Simulation summary

formula; space group; system; theory; remark; heat of formation [eV atom⁻¹]
Ge9O3N10; P2_1/m, #11; -; DFT-r2SCAN; -; -0.5
Rh8CuNi; P4/mmm; 1 + 1 superlattice; DFT-r2SCAN; -; 0.0
CsMgSbCl6; P312; -; r2SCAN+rVV10; -; -1.7
Rh7Co; Fm-3m, #225; -; PET-OMat-S (machine-learned potential); not the ground state; 0.0